| formula | symmetry | method | result |
|---|---|---|---|
| CsInP₂S₆ | Imm2 | PET-OMat-S+D3(BJ) (machine-learned potential) | unit cell volume 531.5 Å³; number of formula units Z 2 |
| K2TlClF4 | P4/mmm | r2SCAN | unit cell volume (8 atoms) 142.0 Å³ |